Formula; Space group; Functional; Remark; Total spin moment per formula unit [μB]
CsRbMnF5; Pmmm; LDA+U; other calculations of this phase find no net moment; 4.0